Simulation summary

When rhombohedral TlTbSe2 [R-3m] is calculated with r²SCAN+rVV10 and r²SCAN, the electron polaron coupling constant α is 2.53, the electron polaron stabilization energy is 51 meV, the Frohlich coupling strength for holes is 1.21, the polaron binding energy Ep (holes) is 24 meV, the m* (hole polaron) is 0.33 mₑ and the average LO phonon energy is 20 meV.

When monoclinic Hf3FeSi3 [C2/m] is calculated with r²SCAN, the calculated bandgap energy is 0.0 eV.

When rhombohedral Fr3Cu3As2 [R-3m] is calculated with r²SCAN+rVV10, the CBM effective mass is 0.45 mₑ.

We ran r²SCAN with spin–orbit coupling on orthorhombic TaCoIrPt [Pmmm] and found that its anisotropy constant K is 2.70 MJ/m³ and its E_MAE is 0.96 meV per magnetic atom.

When Tl3NpI2Br6 [C2/m] is calculated with r²SCAN+U, the ΔE_hull is 80 meV atom⁻¹ and the ρ is 5.38 g/cm3.

We ran r²SCAN on orthorhombic Fr2ZnGe [Cmcm] and found that its minimum zinc–germanium bond distance d_min is 2.40 Å and its minimum francium–zinc bond distance d_min is 3.81 Å.

We ran DD-r²SCANH with spin-orbit coupling on BaCdSe2 [Pnma] and found that its calculated bandgap energy is 2.5 eV.

When rhombohedral ordered In0.5Ga0.5Se [R3m] is calculated with LDA, the softest optical mode frequency at q = 0 (negative if unstable) is 77.07 cm^-1.

We ran r²SCAN on tetragonal Hf2FePdBi2 [I-42d] and found that its n(Hf 5d) per atom summed over filled states is 3.0, its hafnium 5d band centre (filled states only, valence band top at zero) is -2.18 eV, its n(Fe 3d) per atom summed over filled states is 7.2, its iron 3d band centre (filled states only, valence band top at zero) is -0.99 eV, its n(Pd 4d) per atom summed over filled states is 9.2 and its palladium 4d band centre (filled states only, valence band top at zero) is -4.21 eV.

When monoclinic AgZn5Al [C2/c] is calculated with r²SCAN, the interband contribution to ε2 at 0.5 eV is 79, the interband contribution to ε2 at 0.75 eV is 57, the interband contribution to ε2 at 1 eV is 50, the interband contribution to ε2 at 1.25 eV is 51, the interband contribution to ε2 at 1.5 eV is 48 and the interband contribution to ε2 at 2 eV is 40.

We ran r²SCAN+rVV10 on cubic zinc gallate (100) on cubic cobalt(II,III) oxide (100) and found that its minimum atom–atom distance between film and substrate is 1.90 Å.

When monoclinic SrLaCuRuO6 [Pc] is calculated with r²SCAN+U, the ⟨μ_spin(Cu)⟩ including induced moments is 1 μB and the ⟨μ_spin(Ru)⟩ including induced moments is 3 μB.

When cubic KRa2IO6 [Fm-3m] is calculated with r²SCAN, the ΔE_hull is 0.0 meV atom⁻¹, the cohesive energy is 4.10 eV atom⁻¹, the ρ is 7.09 g/cm3 and the ΔHf (incl. SOC) is -1.883 eV atom⁻¹.

We ran PBEsol on Ba2N2I [C2/c] (on the lattice of Ba2N2Br) (remark: without LO-TO splitting) and found that its highest Γ-point phonon frequency is 1324 cm^-1.

We ran r²SCAN on hexagonal ordered Sr0.5Ca0.5Pt [P-6m2] and found that its Re(ε) at 633 nm is 0.30 and its ε2 at 633 nm is 4.9.

We ran r²SCAN+rVV10 on Sr2AuAs [Amm2] and found that its volume is 28 Å³/atom.

We ran vdW-DF3-opt1 on SbS [P-3m1] and found that its softest optical mode frequency at q = 0 (negative if unstable) is 21.92 cm^-1.

We ran r²SCAN on Sc6IrSb2 [P-62m] and found that its modulus of rigidity is 37.7 GPa, its elastic modulus (E) is 98.2 GPa, its transverse contraction ratio is 0.30, its ρ is 5.81 g/cm3, its B is 82.9 GPa and its universal anisotropy is 0.59.

When rhombohedral Ag3CuF8 [R-3m] is calculated with r²SCAN, the modulus of rigidity is 25.3 GPa, the elastic modulus (E) is 69.9 GPa, the transverse contraction ratio is 0.38, the ρ is 5.90 g/cm3, the B is 97.9 GPa and the universal anisotropy is 1.2.

When cubic LiBa4U3O12 [Im-3m] is calculated with r²SCAN+U, the ρ is 7.32 g/cm3.

We ran r²SCAN+U shifted to the HSE06 gap on orthorhombic GdMnO3 and found that its calculated absorption onset relative to the band gap is 0.80 eV, its photon energy hν at the 10 per micron onset of direct absorption is 2.91 eV, its direct optical absorption coefficient α at λ = 589 nm is 0.018 per μm and its ideal solar cell efficiency for a 0.5 μm thick absorber with direct absorption only is 7.1 %.

We ran r²SCAN+SOC on a neutral interstitial C atom in tetragonal Pt9CuIn2 [P4/mmm] (24-atom cell) and found that its electronic DOS in a window of about ±0.4 eV centered on the Fermi energy is 0.671 states/eV per atom.

When K vacancy in KCuZrSe3 [Cmcm] is calculated with DD-RSH-CAM, the transition level ε(0/-) measured from the VBM is 0.00 eV and the transition level ε(0/-) measured down from the CBM is 1.26 eV.

When MgFeRh4Zn2 [P4/mmm] is calculated with HSE06, the calculated bandgap energy is 0.0 eV.

When tetragonal TlHgI [P4/nmm] is calculated with HSE06, the calculated bandgap energy is 0.5 eV.

When hexagonal Cs3Nb3MoTe8 [P63/mmc] is calculated with r²SCAN+rVV10 with independent particles and HSE06's gap, the variation of the optical absorption onset with polarisation is 0.40 eV, the independent-particle electronic dielectric constant is 11.04, the photovoltaic efficiency limit for an absorber thickness of 500 nm is 20.3 % and the abs. coeff. (589 nm) is 21.79 per μm.

When the interface between tungsten digermanide and H-terminated diamond(110) is calculated with r²SCAN with HSE06 band edges (remark: this method failed its lab check), the Schottky barrier Φn is 4.93 eV and the Schottky barrier Φp is 0.37 eV.

When a S monovacancy in orthorhombic Sc2TeS2 [Immm] is calculated with r²SCAN+rVV10 with HSE06 band edges (remark: further charges may be stable), the unpaired electron number in the q = +2 state is 0.00, the unpaired electron number in the q = +1 state is 1 and the unpaired electron number in the q = 0 state is 0.00.

When hexagonal ZnO [P63mc] is calculated with HSE06, the calculated Eg (direct) is 2.43 eV and the calculated band gap with SOC is 2.41 eV. In the lab, ZnO (hexagonal, P63mc) shows a band gap of 3.3 eV. In the lab, ZnO (wurtzite, P63mc) shows a band gap of 3.37 eV.

When tetragonal ordered Ba0.5Sr0.5PbO3 [I-42m] is calculated with r²SCAN (remark: doubtful: the gap is so narrow that the bands may be inverted), the directional harmonic mean hole mass ⟨1/mh*⟩⁻¹ is 0.655 mₑ.

We ran r²SCAN on hexagonal SrHgSn [P63mc] and found that its interband contribution to ε2 at 0.5 eV is 7.4, its interband contribution to ε2 at 0.75 eV is 13, its interband contribution to ε2 at 1 eV is 17, its interband contribution to ε2 at 1.25 eV is 23, its interband contribution to ε2 at 1.5 eV is 26 and its interband contribution to ε2 at 2 eV is 40.

We ran r²SCAN on a (001) slab of monoclinic Hf3Te [C2/m] and found that its work function is 4.7 eV.